| crystal | space group | case | method | remark | result |
|---|---|---|---|---|---|
| HfO2 | Pca2_1 | Sc_Hf–H_i complex | HSE06 | - | net spin moment (charge +1) 1 μB; net spin moment (charge 0) 0 μB; net spin moment (charge -2) 0 μB |
| monoclinic ZrO2 | P2_1/c | Ca_Zr–Hf_Zr complex | HSE06 | the host may rearrange around Ca_Zr–Hf_Zr(0) | net spin moment (charge 0) 0 μB |
| 4H-SiC | - | B_C–Si_C complex | HSE06 | - | net spin moment (charge +1) 0 μB; net spin moment (charge 0) 1 μB; net spin moment (charge -1) 0 μB |